monoclinic aluminum niobate, Ir_Nb center, dopant: Ir, 25% | rVV10 | net spin magnetic moment per cell: 2.001 Bohr magnetons | largest on-site spin moment: 1.032 Bohr magnetons
tantalum nitride (space group I41md, tetragonal) | DFT-r2SCAN | εs: 22.1
Gd2Cs2Se3S (space group P3m1, trigonal) | r2SCAN+rVV10 shifted to the HSE06 gap | calculated excess of the optical onset over the energy gap: 0.54 eV | E_onset (direct absorption, α = 10/μm): 3.40 eV | optical absorption coefficient for vertical transitions at a wavelength of 589 nm: 0.00 per μm | maximum theoretical PV efficiency for a 0.5-micrometer-thick absorber (direct absorption only): 4.0 %
KNaSO4 (space group P3m1), holes | HSE06+SOC (remark: The holes are so heavy that they may hop rather than move in bands, which the calculation assumes) | 600 K Seebeck coefficient when doped to 1e+18 carriers per cubic centimeter: 860 μV/K | 600 K Seebeck coefficient when doped to 1e+19 carriers per cubic centimeter: 662 μV/K | 600 K Seebeck coefficient when doped to 1e+20 carriers per cubic centimeter: 463 μV/K | 600 K Seebeck coefficient when doped to 1e+21 carriers per cubic centimeter: 264 μV/K
CdAg2Cl4 (space group C2/m, monoclinic) | DFT-PBEsol | Hill shear modulus: 8.97 GPa | polycrystalline Young's modulus (Hill): 24.26 GPa | Poisson's ratio νH in the Hill approximation: 0.353 | polycrystalline P-wave velocity: 2.889 km/s | transverse elastic wave velocity in the polycrystal: 1.378 km/s
RhCs2O3 (space group Cmcm, orthorhombic) | r2SCAN+rVV10 | formation energy from the elements: -1.18 eV atom⁻¹
Cd3BeSe4 (space group P-43m) | r2SCAN+rVV10 | hydrostatic pressure coefficient of the energy gap: 54.0 meV/GPa | calculated band gap volume deformation potential: -3.22 eV | calculated volume deformation potential of the minimum direct band gap: -3.22 eV | bulk modulus under hydrostatic loading: 59.6 GPa
GaCuI3Br (space group P1, triclinic) | r2SCAN+rVV10 shifted to the HSE06 gap | E_onset (direct absorption, α = 1/μm): 3.08 eV | calculated excess of the optical onset over the energy gap: 0.09 eV | E_onset (direct absorption, α = 10/μm): 3.33 eV | optical absorption coefficient for vertical transitions at a wavelength of 589 nm: 0.00 per μm | maximum theoretical PV efficiency for a 0.5-micrometer-thick absorber (direct absorption only): 3.6 %
Re2Ti3C4 (space group R-3m, rhombohedral) | DFT-r2SCAN | magnetic moment per atom: 0.00 μB per atom
strontium lanthanum gallate (space group I4mm, tetragonal), V_Sr center | r2SCAN with HSE06 band edges (remark: further charges may be stable) | number of unpaired electrons (q = +1): 1 | number of unpaired electrons (q = -1): 1 | number of unpaired electrons (q = -2): 0.00
InGa3AsSb3 (space group P3m1), on the lattice of InGa3PSb3 | DFT-HSE06 | calculated Eg: 0.00 eV
La2CS (space group R-3m, rhombohedral) | DFT-HSE06 | calculated Eg: 0.27 eV
Pt2RhNi3 (space group P4/mmm, tetragonal) | DFT-r2SCAN | width of the hyperbolic frequency range: 0.00 eV | average interband contribution to Im(ε) in the 800–2500 nm range: 48
Hf2GeN (space group P63/mmc, hexagonal) | DFT-r2SCAN | atomic volume: 15.2 Å³ per atom
C7H4BrN3O2 (space group P21/c, monoclinic) | DFT-HSE06 | calculated min. direct gap: 2.56 eV | calculated E_gap with SO coupling: 2.56 eV
U3Tl2Po6 (space group C2/m) | r2SCAN+rVV10 | DOS(EF): 0.49 per eV per atom
cubic YPt2(110)/cubic Gd2Sn2O7(110) Schottky contact | r2SCAN+rVV10 with HSE06 band edges (remark: this method failed a lab check: a barrier's change between two metals on one substrate; 4f levels left out) | ΦBn: 0.90 eV | ΦBp: 3.65 eV
Ir4La2Ge3Si (space group P-4m2, tetragonal) | DFT-r2SCAN (remark: metallic, and in good metals electrons carry most of the heat) | Pugh ratio (K/G): 2.84 | longitudinal acoustic velocity: 4.56 km/s | transverse speed of sound: 2.23 km/s | average elastic wave velocity vm: 2.50 km/s | Debye temperature TD: 282 K | amorphous limit of the lattice thermal conductivity: 0.72 W/m-K
Zn2SiTe4 (space group Pnma, orthorhombic) | DFT-r2SCAN | bulk elastic modulus: 29 GPa
Sn2Ti5As2 (space group Cmce, orthorhombic) | DFT-r2SCAN | imaginary part of the dielectric constant due to interband transitions at 3 eV: 14 | imaginary part of the dielectric constant due to interband transitions at 5 eV: 11
SrLaInO4 (space group Pca21), F on O's site, site 4a at 0.17 0.78 0.08, in the growth that favours it most | r2SCAN with HSE06 band edges (remark: further charges may be stable) | defect formation energy ΔHD,q (q = +1, EF = EV): -1.89 eV | defect formation energy ΔHD,q (q = -1, EF = EV): 5.48 eV
Re2Nd4O11 (space group P42/n, tetragonal) | DFT-r2SCAN | first-neighbor distance r(Re–O): 1.88 angstrom | first-neighbor distance r(Nd–O): 2.34 angstrom
La2Pt4AgGa3 (space group P-4m2) | DFT-r2SCAN | imaginary part of the dielectric constant due to interband transitions at 3 eV: 12 | imaginary part of the dielectric constant due to interband transitions at 5 eV: 7.6
Cr2YSr3O8 (space group P1, triclinic) | r2SCAN+U (remark: without LO-TO splitting) | highest-frequency Γ mode without LO–TO splitting: 734 1/cm